We ran r²SCAN+rVV10 on CrSiSe<sub>3</sub> (space group R-3, #148) (T/K = 300) and found that its frequency below which heat is carried in 100 nm grains (50%) is 66 cm-1 and its frequency below which heat is carried in 100 nm grains (90%) is 118 cm-1. When manganite (manganese(III) oxyhydroxide) (T/K = 300) is calculated with r²SCAN+U, the frequency below which heat is carried in 100 nm grains (50%) is 132 cm-1 and the frequency below which heat is carried in 100 nm grains (90%) is 281 cm-1. We ran r²SCAN+rVV10 on Ba<sub>4</sub>BiSbO (space group I4mm, #107) (T/K = 300) and found that its frequency below which heat is carried in 100 nm grains (50%) is 41 cm-1 and its frequency below which heat is carried in 100 nm grains (90%) is 131 cm-1. We ran r2SCAN meta-GGA on LaCuO<sub>3</sub> (space group Ama2, #40) (T/K = 600) and found that its frequency below which heat is carried in 100 nm grains (50%) is 74 cm-1 and its frequency below which heat is carried in 100 nm grains (90%) is 224 cm-1. We ran r2SCAN meta-GGA on NaNiIO<sub>6</sub> (space group P312, #149) (T/K = 600) and found that its frequency below which heat is carried in 100 nm grains (50%) is 96 cm-1 and its frequency below which heat is carried in 100 nm grains (90%) is 258 cm-1. When moganite-type aluminum orthophosphate (space group P2/c, #13) (T/K = 600) is calculated with r2SCAN meta-GGA, the frequency below which heat is carried in 100 nm grains (50%) is 69 cm-1. We ran r2SCAN meta-GGA on BaCaPb (space group Pnma, #62) (T/K = 600) and found that its frequency below which heat is carried in 100 nm grains (50%) is 36 cm-1 and its frequency below which heat is carried in 100 nm grains (90%) is 57 cm-1. When V<sub>3</sub>O<sub>7</sub> (trivanadium heptaoxide) (space group Pmmn, #59) (T/K = 600) is calculated with r²SCAN+U+rVV10, the frequency below which heat is carried in 100 nm grains (50%) is 92 cm-1 and the frequency below which heat is carried in 100 nm grains (90%) is 500 cm-1. We ran r2SCAN meta-GGA on scheelite-type lutetium vanadate (space group I4<sub>1</sub>/a, #88) (T/K = 300) and found that its frequency below which heat is carried in 100 nm grains (50%) is 80 cm-1 and its frequency below which heat is carried in 100 nm grains (90%) is 307 cm-1. When MoTeO<sub>6</sub> (space group R-3, #148) (T/K = 600) is calculated with r2SCAN meta-GGA, the frequency below which heat is carried in 100 nm grains (50%) is 106 cm-1 and the frequency below which heat is carried in 100 nm grains (90%) is 222 cm-1. We ran r2SCAN meta-GGA on Ba<sub>5</sub>B<sub>4</sub>O<sub>10</sub>F<sub>2</sub> (space group C2/c, #15) (T/K = 300) and found that its frequency below which heat is carried in 100 nm grains (50%) is 38 cm-1. When YScV<sub>2</sub>O<sub>8</sub> (space group I-4m2, #119) (T/K = 300) is calculated with r2SCAN meta-GGA, the frequency below which heat is carried in 100 nm grains (50%) is 106 cm-1 and the frequency below which heat is carried in 100 nm grains (90%) is 338 cm-1.